Simulation summary

compound; symmetry; functional; volume of the conventional unit cell [Å³]; number of atoms in the cell
orthorhombic Zn3STe2; C222; PBE; 642.8; 24